r2SCAN + SOC predicts that mobile holes (h⁺) in MgHgSe2 in P3m1 (remark: The undoped crystal's own electrons and holes change the coefficient by 10 μV/K or more up to 10¹⁸ per cm³ at 600 K and up to 10¹⁹ at 900 K, and the second set's often at heavier doping and lower temperature too. Those values, of which some even have their sign reversed, hang on the gap, and on giving electrons and holes the same relaxation time. r2SCAN usually makes a gap too narrow. HSE06 gives these bands a gap of 1.03 eV) has a Seebeck coefficient S at T = 600 K and doping concentration 1e+18 cm⁻³ of 597 uV/K, a Seebeck coefficient S at T = 600 K and doping concentration 1e+19 cm⁻³ of 415 uV/K, a Seebeck coefficient S at T = 600 K and doping concentration 1e+20 cm⁻³ of 234 uV/K and a Seebeck coefficient S at T = 600 K and doping concentration 1e+21 cm⁻³ of 91 uV/K.
HSE06 + SOC predicts that holes in Ag5BiSe4 in Immm has a Seebeck coefficient S at T = 600 K and doping concentration 1e+18 cm⁻³ of 162 uV/K, a Seebeck coefficient S at T = 600 K and doping concentration 1e+19 cm⁻³ of 399 uV/K, a Seebeck coefficient S at T = 600 K and doping concentration 1e+20 cm⁻³ of 235 uV/K and a Seebeck coefficient S at T = 600 K and doping concentration 1e+21 cm⁻³ of 55 uV/K.
HSE06 + SOC gives mobile holes (h⁺) in In2AlF9 in P321 a Seebeck coefficient S at T = 600 K and doping concentration 1e+18 cm⁻³ of 858 uV/K, a Seebeck coefficient S at T = 600 K and doping concentration 1e+19 cm⁻³ of 659 uV/K, a Seebeck coefficient S at T = 600 K and doping concentration 1e+20 cm⁻³ of 461 uV/K and a Seebeck coefficient S at T = 600 K and doping concentration 1e+21 cm⁻³ of 262 uV/K.
r2SCAN + SOC gives negative charge carriers (e⁻) in Ag3HfF7 in Cm a Seebeck coefficient S at T = 600 K and doping concentration 1e+18 cm⁻³ of -531 uV/K, a Seebeck coefficient S at T = 600 K and doping concentration 1e+19 cm⁻³ of -335 uV/K, a Seebeck coefficient S at T = 600 K and doping concentration 1e+20 cm⁻³ of -153 uV/K and a Seebeck coefficient S at T = 600 K and doping concentration 1e+21 cm⁻³ of -42 uV/K.
HSE06 + SOC predicts that negative charge carriers (e⁻) in Na2Sn(C2O4)2 in C2/c has a Seebeck coefficient S at T = 600 K and doping concentration 1e+18 cm⁻³ of -748 uV/K, a Seebeck coefficient S at T = 600 K and doping concentration 1e+19 cm⁻³ of -550 uV/K, a Seebeck coefficient S at T = 600 K and doping concentration 1e+20 cm⁻³ of -352 uV/K and a Seebeck coefficient S at T = 600 K and doping concentration 1e+21 cm⁻³ of -157 uV/K.
HSE06 + SOC gives holes in Sr4Bi2O in P21/m a Seebeck coefficient S at T = 600 K and doping concentration 1e+18 cm⁻³ of -32 uV/K, a Seebeck coefficient S at T = 600 K and doping concentration 1e+19 cm⁻³ of 243 uV/K, a Seebeck coefficient S at T = 600 K and doping concentration 1e+20 cm⁻³ of 145 uV/K and a Seebeck coefficient S at T = 600 K and doping concentration 1e+21 cm⁻³ of 47 uV/K.
r2SCAN + SOC gives holes in LaAg5F8 in I-4m2 (remark: The undoped crystal's own electrons and holes change the coefficient by 10 μV/K or more up to 10¹⁹ per cm³ at 900 K, and the second set's often at heavier doping and lower temperature too. Those values hang on the gap, and on giving electrons and holes the same relaxation time. r2SCAN usually makes a gap too narrow. HSE06 gives these bands a gap of 2.62 eV; The holes are so heavy that they may hop rather than move in bands, which the calculation assumes) a Seebeck coefficient S at T = 600 K and doping concentration 1e+18 cm⁻³ of 803 uV/K, a Seebeck coefficient S at T = 600 K and doping concentration 1e+19 cm⁻³ of 604 uV/K, a Seebeck coefficient S at T = 600 K and doping concentration 1e+20 cm⁻³ of 406 uV/K and a Seebeck coefficient S at T = 600 K and doping concentration 1e+21 cm⁻³ of 204 uV/K.
HSE06 + SOC predicts that holes in SrPdTeO6 in P312 has a Seebeck coefficient S at T = 600 K and doping concentration 1e+18 cm⁻³ of 752 uV/K, a Seebeck coefficient S at T = 600 K and doping concentration 1e+19 cm⁻³ of 553 uV/K, a Seebeck coefficient S at T = 600 K and doping concentration 1e+20 cm⁻³ of 358 uV/K and a Seebeck coefficient S at T = 600 K and doping concentration 1e+21 cm⁻³ of 178 uV/K.